First-principles data

With r2SCAN, we obtain for Na$_{2}$Lu$_{2}$B$_{2}$TeO$_{10}$ (space group P2$_{1}$/c) a hull distance of 0.0 meV/atom, an E$_{coh}$ of 5.80 eV/atom, a volumetric mass density of 5.91 g/cm^3 and an energy of formation including the spin-orbit interaction of -2.623 eV/atom.

Calculations on PdSe$_{2}$Cl$_{6}$ (space group C2/c) with r2SCAN+rVV10 yield a hull distance of 11 meV/atom, an E$_{coh}$ of 2.50 eV/atom and a volumetric mass density of 3.35 g/cm^3.

Measurements on CsReBr4 (Pbca) find a density of 5.11 g/cm³ (single crystal, X-ray density, X-ray diffraction). Measurements on Cs2Re2Br8 (phase not stated) find a formation enthalpy of -1171 kJ/mol (from heat of oxidation in aqueous bromate, solution calorimetry). Calculations on CsReBr4 (space group Pbca) with r2SCAN+rVV10 yield a hull distance of 52 meV/atom, an E$_{coh}$ of 3.45 eV/atom, a volumetric mass density of 5.24 g/cm^3 and an energy of formation including the spin-orbit interaction of -0.989 eV/atom.

With r2SCAN+rVV10, we obtain for Cs$_{2}$KTaTe$_{4}$ (space group I$\bar{4}$2m) a hull distance of 46 meV/atom, an E$_{coh}$ of 3.57 eV/atom, a volumetric mass density of 4.74 g/cm^3 and an energy of formation including the spin-orbit interaction of -0.962 eV/atom.

Calculations on LiCaUN3 (space group P21/m) with r2SCAN yield a hull distance of 73 meV/atom, an E$_{coh}$ of 5.22 eV/atom, a volumetric mass density of 6.25 g/cm^3 and an energy of formation including the spin-orbit interaction of -1.341 eV/atom.

With r2SCAN+rVV10, we obtain for KTmGeCl$_{6}$ (space group P312) (remark: 4f levels left out) a hull distance of 32 meV/atom and a volumetric mass density of 3.10 g/cm^3.

Experimentally, Pb8Cd(BO3)6 (R-3) has a density of 7.159 g/cm³ (X-ray density). Calculations on Pb$_{8}$Cd(BO$_{3}$)$_{6}$ (space group R$\bar{3}$) with r2SCAN yield a hull distance of 1 meV/atom, an E$_{coh}$ of 5.30 eV/atom, a volumetric mass density of 6.92 g/cm^3 and an energy of formation including the spin-orbit interaction of -1.842 eV/atom.

With r2SCAN+U, we obtain for CrSn(SO$_{4}$)$_{2}$ (space group C2/m) a hull distance of 171 meV/atom, a volumetric mass density of 3.71 g/cm^3 and an energy of formation including the spin-orbit interaction of -1.588 eV/atom.

With r2SCAN, we obtain for K3La3PtO8 (space group R-3m) a hull distance of 91 meV/atom, an E$_{coh}$ of 5.24 eV/atom, a volumetric mass density of 5.20 g/cm^3 and an energy of formation including the spin-orbit interaction of -2.403 eV/atom.

With r2SCAN+U, we obtain for Li$_{2}$MnCl$_{6}$ (space group P2$_{1}$/c) a hull distance of 37 meV/atom and a volumetric mass density of 2.40 g/cm^3.

With r2SCAN, we obtain for TlBiF$_{6}$ (space group P$\bar{3}$1c) a hull distance of 77 meV/atom, an E$_{coh}$ of 3.45 eV/atom, a volumetric mass density of 6.34 g/cm^3 and an energy of formation including the spin-orbit interaction of -2.147 eV/atom.

With r2SCAN, we obtain for PbGaNbO$_{5}$ (space group C2/c) a hull distance of 24 meV/atom, an E$_{coh}$ of 5.55 eV/atom, a volumetric mass density of 6.73 g/cm^3 and an energy of formation including the spin-orbit interaction of -2.224 eV/atom.

With r2SCAN+rVV10, we obtain for BiCu$_{2}$InSe$_{4}$ (space group I$\bar{4}$2m) a hull distance of 90 meV/atom, an E$_{coh}$ of 3.38 eV/atom, a volumetric mass density of 6.17 g/cm^3 and an energy of formation including the spin-orbit interaction of -0.321 eV/atom.

With r2SCAN+rVV10, we obtain for Na$_{2}$Ir(OH)$_{6}$ (space group P$\bar{1}$) a hull distance of 21 meV/atom, an E$_{coh}$ of 3.95 eV/atom, a volumetric mass density of 4.25 g/cm^3, an energy of formation including the spin-orbit interaction of -1.224 eV/atom and a cohesion energy calculated with SO coupling of 3.91 eV/atom.

Calculations on C$_{24}$H$_{48}$N$_{2}$O$_{2}$ (space group P$\bar{1}$) with r2SCAN+rVV10 yield a hull distance of 99 meV/atom, an E$_{coh}$ of 4.30 eV/atom and a volumetric mass density of 1.19 g/cm^3.

As measured, KF·2H2O (Pmc21) has a density of 1.671 g/cm³ (orthorhombic). Calculations on KF·2H2O (space group Pmc21) with r2SCAN+rVV10 yield a hull distance of 0.0 meV/atom, an E$_{coh}$ of 3.66 eV/atom and a volumetric mass density of 1.75 g/cm^3.

Calculations on Cs$_{3}$Rb$_{4}$NaI$_{8}$ (space group R$\bar{3}$m) with r2SCAN+rVV10 yield a hull distance of 43 meV/atom, an E$_{coh}$ of 2.82 eV/atom, a volumetric mass density of 3.70 g/cm^3 and an energy of formation including the spin-orbit interaction of -1.659 eV/atom.

With r2SCAN, we obtain for EuMg$_{2}$Al$_{2}$N$_{4}$ (space group Cm) a hull distance of 10 meV/atom, an E$_{coh}$ of 4.80 eV/atom and a volumetric mass density of 4.68 g/cm^3.

Calculations on B$_{8}$O (space group P2$_{1}$/m) with r2SCAN yield a hull distance of 20 meV/atom, an E$_{coh}$ of 6.38 eV/atom and a volumetric mass density of 2.57 g/cm^3.

With r2SCAN, we obtain for PdPtF6 (space group P21/c) a hull distance of 11 meV/atom, an E$_{coh}$ of 3.39 eV/atom, a volumetric mass density of 6.37 g/cm^3 and an energy of formation including the spin-orbit interaction of -1.532 eV/atom.

With r2SCAN, we obtain for AgGa(SeO$_{3}$)$_{2}$ (space group Pnma) a hull distance of 0.0 meV/atom, an E$_{coh}$ of 3.82 eV/atom and a volumetric mass density of 5.44 g/cm^3.

Calculations on C$_{14}$H$_{13}$BrN$_{2}$O$_{2}$S (space group P$\bar{1}$) with r2SCAN+rVV10 yield a hull distance of 293 meV/atom, an E$_{coh}$ of 4.88 eV/atom and a volumetric mass density of 1.72 g/cm^3.

With r2SCAN+rVV10, we obtain for C$_{14}$H$_{24}$N$_{6}$O$_{12}$S$_{2}$Zn (space group P$\bar{1}$) a hull distance of 158 meV/atom, an E$_{coh}$ of 4.55 eV/atom and a volumetric mass density of 1.93 g/cm^3.

With r2SCAN+rVV10, we obtain for AuGaSe$_{2}$ (space group P4$_{2}$/m) a hull distance of 81 meV/atom, an E$_{coh}$ of 3.44 eV/atom, a volumetric mass density of 6.19 g/cm^3 and an energy of formation including the spin-orbit interaction of -0.359 eV/atom.